When ScRhSb (Pnma) is calculated with r²SCAN, the cell volume (12 atoms) is 230.8 Å³.
We ran GGA-PBEsol on GeSi$_3$ (#115) and found that its cell volume is 82.55 Å³, its number of atoms in the cell is 4 and its volume per atom is 20.64 Å³.
When Pd$_2$PtFe$_2$Mn (#2) is calculated with GGA-PBEsol, the cell volume (Z = 1) is 81.53 Å³.
We ran MACE-MPA-0 (machine-learned potential) on LuMoO4 (I41/amd) and found that its cell volume (24 atoms) is 341.7 Å³.
When HfCrAlC (P63mc) is calculated with PET-OMat-S (machine-learned potential), the cell volume (8 atoms) is 111.1 Å³ and the volume per atom is 13.89 Å³.
When CsSr$_4$B$_3$O$_9$ (#40) is calculated with r²SCAN, the cell volume is 943.2 Å³ and the number of formula units Z is 4.
When RbNa2AgO2 (Pnnm) is calculated with DFT-LDA, the cell volume is 212.4 Å³ and the number of formula units Z is 2.
We ran rev-vdW-DF2 on Ge$_2$Ga$_2$S$_5$ (#164) and found that its cell volume is 173.9 Å³ and its number of formula units Z is 1.
When LiH$_3$O$_2$ (#12) is calculated with rVV10, the cell volume (Z = 4) is 182.5 Å³.
When Rb$_2$SeCl$_4$IBr (#107) is calculated with r²SCAN, the cell volume (Z = 2) is 575.8 Å³.
We ran HSE on Ga$_2$HgAu (#63) and found that its cell volume is 316.2 Å³ and its number of formula units Z is 4.
We ran r²SCAN on Pb4SSe2Te (P2/m) and found that its cell volume is 241.1 Å³, its number of formula units Z is 1 and its volume per atom is 30.14 Å³.